With r2SCAN meta-GGA, we obtain for Cr2VS4 in Cm a total magnetic moment of 0.00 μB/formula unit.

With r²SCAN+rVV10, we obtain for Na3GdCl6 in R-3 (remark: the magnetic order is undecided) a magnetic moment of 7.0 μB/formula unit.

With r2SCAN meta-GGA, we obtain for Cu3Si in P63/mmc a net magnetisation of 0.00 μB per formula unit.

With r2SCAN meta-GGA, we obtain for NaSr2SbO4 in Pmn21 a net magnetic moment per f.u. of 0.00 μB.

Calculations on Sc2Ti2N3 in C2/m with r2SCAN meta-GGA yield a total spin moment of 0.00 μB per formula unit.

With r2SCAN meta-GGA, we obtain for Sr4RuO6 in R-3c (remark: other calculations of this phase find no net moment) a magnetic moment per formula unit of 2.00 μB.

With r²SCAN+D4, we obtain for GaIBr2 in C2/m a total magnetic moment of 0.00 μB/formula unit.

Calculations on FePtMn2Ni4 in Amm2 with GGA-PBEsol (remark: another spin order may be lower) yield a total spin moment of 11.95 μB per formula unit.

Calculations on NaLi3Cu2N2 in Pmm2 with HSE06 hybrid DFT yield a net magnetic moment per f.u. of 0.00 μB.

With r2SCAN meta-GGA, we obtain for Li3Sc(BO3)2 in P21/c a net magnetisation of 0.00 μB per formula unit.

Calculations on CoAu3 in I4/mmm with HISS (remark: not the ground state) yield a net magnetic moment of 2.59 μB/formula unit.

Calculations on Al2MoO6 in P42/mnm with r²SCAN+rVV10 yield a total magnetic moment of 0.00 μB/formula unit.

Calculations on La2Co2Ag in Cmmm with r2SCAN meta-GGA yield a total spin moment of 0.00 μB/formula unit.

With r2SCAN meta-GGA, we obtain for MnIrCoAl in F-43m (remark: other calculations of this phase find no net moment) a total spin moment per formula unit of 4.17 μB.

With r2SCAN meta-GGA, we obtain for ZrNb2C2 in Immm a magnetic moment per formula unit of 0.00 μB.

Calculations on Li4Ti3Cr2O12 in P-1 with r2SCAN meta-GGA (remark: another spin order may be lower) yield a total magnetic moment of 4.0 μB/formula unit.

With GGA-PBE, we obtain for CoAuPb4 in I422 (remark: another spin order may be lower) a total magnetic moment of 1.40 μB/formula unit.

Calculations on Ge2MoN4 in P63/mmc with r²SCANh yield a net magnetic moment of 0.00 μB/formula unit.

Calculations on NbHfV2O8 in C222 with GGA-PBEsol (remark: another spin order may be lower) yield a magnetic moment per formula unit of 3.00 μB.

Calculations on Pd9In in Amm2 with GGA-PBE yield a magnetic moment per formula unit of 0.00 μB.

With GGA-PBEsol, we obtain for K4(CO3)(O2) in P21/m a net moment per formula unit of 0.00 μB.

With r²SCAN+U, we obtain for TlYPuCl6 in P-31c a magnetic moment per formula unit of 6.00 μB.

With r²SCAN+D4, we obtain for LaIF2 in R-3m a net magnetic moment of 0.00 μB/formula unit.

Calculations on NiAs-type NbS in P63/mmc with r²SCAN+rVV10 yield a total magnetic moment per formula unit of 0.00 μB.

With HSEsol, we obtain for Rb2AgI3 in Pnma a magnetic moment per formula unit of 0.00 μB.

With r²SCAN+U, we obtain for Li3Fe2TiO6 in P-1 a net magnetic moment per f.u. of 0.00 μB.

Calculations on YbYCl6 in C2 with r²SCAN+rVV10 yield a net moment per formula unit of 0.00 μB.

Calculations on Ir2ZrSi in Cmcm with r2SCAN meta-GGA yield a net moment of 0.00 μB/formula unit.

Calculations on Ti2SnO6 in P-31m with r²SCAN+U yield a net magnetic moment per f.u. of 0.00 μB.

Calculations on Cs3BP2 in C2/c with HSEsol yield a magnetic moment of 0.00 μB/formula unit.

Calculations on C8H6Cl2Cu2N4 in P21/c with r²SCAN+rVV10 yield a total spin moment of 0.00 μB per formula unit.

Calculations on VCr2C2 in Cmcm with GGA-PBE yield a magnetic moment of 0.00 μB per formula unit.